Q: What does r2SCAN give for 4H-Ag?
A: The cell volume is 69.30 Å³ and the number of atoms in the cell is 4.